Simulation summary

crystal  space group  case  method  remark  result
GaSbNP  P3m1  on the lattice of GaAlNP  hybrid DFT (HSE06)  -  density of states within about 0.2 eV of the Fermi level 0.133 states/eV per atom
rhombohedral Ca<sub>2</sub>Ti<sub>3</sub>O<sub>8</sub>  R-3m  gap: G0W0  the Bethe-Salpeter equation (on r2SCAN's bands)  -  binding energy of the lowest singlet exciton by the Bethe-Salpeter equation 0.914 eV; height of the first bright exciton above the lowest singlet 1 meV; separation of the lowest singlet from the first that isn't dark 1 meV; total oscillator strength of the first bright exciton 0.25 per nm³; best-polarised oscillator strength of the first bright exciton 0.4 per nm³; height of the lowest singlet exciton above the lowest triplet 38.4 meV
monoclinic RhSbS<sub>4</sub>  C2/m  -  r2SCAN+rVV10  without LO-TO splitting  highest zone-center phonon 364 cm-1
tetragonal Fr<sub>2</sub>SnAt<sub>2</sub>Cl<sub>2</sub>  I4/mmm  -  r2SCAN+rVV10  -  distance to the next valence band 1.13 eV
lanthanum niobate (110) with a tetragonal germanium dioxide (101) overlayer  -  -  r2SCAN+rVV10  -  work of separation 1.11 J/m²; shortest distance across 1.85 Å; interface dipole 2.64 eV
monoclinic Sr<sub>3</sub>Al<sub>2</sub>Si<sub>4</sub>  C2/m  -  DFT (r2SCAN)  -  mean interband ε2 from 800 to 2500 nm 21
Cu2MgV2O8  P21/c  -  r2SCAN+U  -  energy above hull 0.0 meV/atom; density 4.11 g/cm³
monoclinic BaCuZn<sub>4</sub>  C2/m  -  DFT (r2SCAN)  -  formation energy -0.12 eV/atom
cubic ZnMn<sub>2</sub>Se<sub>4</sub>  Fd-3m  -  DFT (PBEsol)  -  plasma energy (carriers by spin, majority) 2.5 eV; states at Fermi level (carriers by spin, majority) 0.33 per eV per atom; electron phonon coupling lambda (carriers by spin, majority) 0.86; transport electron phonon coupling (carriers by spin, majority) 0.87; plasma energy (carriers by spin, minority) 1.4 eV; states at Fermi level (carriers by spin, minority) 0.21 per eV per atom
trigonal TlMnSbI<sub>6</sub>  P312  (11-20) surface plane, d<sub>slab</sub> = 7.5 Å  HISS  -  surface ionization energy 7.06 eV
La2RuCu3Ga4  P-4m2  -  DFT (r2SCAN)  -  mean Bader basin volume (La) 21.7 Å³; mean Bader basin volume (Ru) 20.9 Å³; mean Bader basin volume (Cu) 16.6 Å³; mean Bader basin volume (Ga) 17.4 Å³
Cs2VCl6  Fm-3m  -  DFT (r2SCAN)  -  formation energy -1.91 eV/atom
hexagonal KSr(CO<sub>3</sub>)F (potassium strontium carbonate fluoride)  P-6m2  -  DFT (r2SCAN)  -  quadrupole coupling size (Sr) 19.8 MHz; highest NQR line (Sr) 3.30 MHz; field gradient Vzz (C) 3.22 ×10²¹ V/m²; field gradient's asymmetry (C) 0.00; field gradient Vzz (O) 11.3 ×10²¹ V/m²; field gradient's asymmetry (O) 0.99
tetragonal La<sub>2</sub>ZnTi<sub>2</sub>O<sub>8</sub>  P-4m2  holes  r2SCAN + SOC  -  Seebeck coefficient at 600 K (doping 1e+18 per cm³) 761 μV/K; Seebeck coefficient at 600 K (doping 1e+19 per cm³) 563 μV/K; Seebeck coefficient at 600 K (doping 1e+20 per cm³) 366 μV/K; Seebeck coefficient at 600 K (doping 1e+21 per cm³) 185 μV/K
cubic Cu<sub>5</sub>Sn  F-43m  -  DFT (r2SCAN)  -  states at Fermi level with spin-orbit coupling 0.40 per eV per atom
yttrium fluorosulfide (10-10) with a zinc selenide (110) overlayer  -  -  r2SCAN+rVV10  -  work of separation 0.65 J/m²; shortest distance across 2.27 Å; interface dipole -0.11 eV
tetragonal TaV<sub>3</sub>P<sub>2</sub>  I4mm  -  DFT (r2SCAN)  -  formation energy -0.80 eV/atom
AuSb2H4F16  P-1  -  r2SCAN+rVV10  -  field gradient Vzz (Sb) -7.42 ×10²¹ V/m²; field gradient's asymmetry (Sb) 0.72; quadrupole coupling size (Sb) 97.4 MHz; highest NQR line (Sb) 27.0 MHz
tetragonal As2 La1 O2 Y1 Zn2  P4mm  Zn-site Cr (Cr_{Zn}), growth conditions most conducive to defect formation  r2SCAN with HSE06 band edges  further charges may be stable  formation energy with Fermi level in mid gap 0.46 eV
NiIr2Zn  Cm  -  DFT (r2SCAN)  -  states at Fermi level with spin-orbit coupling 0.65 per eV per atom; cohesive energy with spin-orbit coupling 4.80 eV/atom
orthorhombic La<sub>4</sub>Rh<sub>8</sub>P<sub>9</sub>  Cmcm  -  DFT (r2SCAN)  -  permittivity at 633 nm (ε1) 5.0; permittivity at 633 nm (ε2) 17
monoclinic VNi<sub>3</sub>Ir  Cm  -  DFT (r2SCAN)  -  sizes of spin moments (with spin-orbit coupling, Ni) 0.48 μB; sizes of spin moments (with spin-orbit coupling, Ir) 0.21 μB; net spin moment (with spin-orbit coupling) 1.48 μB per formula unit
Ba2TlInSb2  Cm  -  DFT (PBEsol)  doubtful  electron effective mass 0.44 m_e
monoclinic W<sub>2</sub>SeTe<sub>3</sub>  P2<sub>1</sub>/m  atomically thin sheet, layer number N = 1  r2SCAN+rVV10  -  formation energy -0.12 eV/atom
CaCu6Al6  Immm  -  DFT (r2SCAN)  -  resistivity times mean free path along worst axis 16.7 ×10⁻¹⁶ Ω m²
ScRu/germanium(111) Schottky contact  -  -  r2SCAN with HSE06 band edges  this method failed its lab check  electron barrier 0.46 eV; hole barrier 0.20 eV
monoclinic RbBiGeO<sub>4</sub>  P2<sub>1</sub>/m  -  DFT (r2SCAN)  -  electron effective mass 1.30 m_e
tetragonal Zn<sub>5</sub>Al<sub>2</sub>S<sub>8</sub>  I-4m2  holes  r2SCAN + SOC  -  highest power factor over relaxation time (300 K) 21 ×10¹⁰ W/(m K² s); highest power factor over relaxation time (600 K) 39 ×10¹⁰ W/(m K² s); highest power factor over relaxation time (900 K) 46 ×10¹⁰ W/(m K² s)
triclinic La<sub>4</sub>Cu<sub>6</sub>MnS<sub>10</sub>  P-1  -  DFT (r2SCAN)  -  rms displacement along one axis at 0 K (La) 0.036 Å; rms displacement along one axis at 0 K (Cu) 0.053 Å; rms displacement along one axis at 0 K (Mn) 0.058 Å; rms displacement along one axis at 0 K (S) 0.051 Å
trigonal BiRhTeO<sub>6</sub>  P-31c  -  r2SCAN + SOC  The undoped crystal's own electrons and holes change the coefficient by 10 μV/K or more up to 10¹⁸ per cm³ at 900 K, and the second set's often at heavier doping and lower temperature too. Those values hang on the gap, and on giving electrons and holes the same relaxation time. r2SCAN usually makes a gap too narrow. HSE06 gives these bands a gap of 2.36 eV  undoped Seebeck coefficient (a, 600 K) -561 μV/K; undoped Seebeck coefficient (a, 900 K) -394 μV/K; undoped Seebeck coefficient (c, 600 K) -541 μV/K; undoped Seebeck coefficient (c, 900 K) -469 μV/K
monoclinic Ti<sub>3</sub>CrCo<sub>4</sub>GeSi<sub>3</sub>  Pm  -  DFT (r2SCAN)  -  shear modulus 108 GPa; Young's modulus 267 GPa
orthorhombic Sn<sub>3</sub>GeO<sub>8</sub>  Immm  (001) surface plane, terminated by 2 O, with Sn<sub>3</sub>GeO<sub>4</sub> beneath, from the bulk band edges  DFT (r2SCAN)  -  surface ionization energy 7.95 eV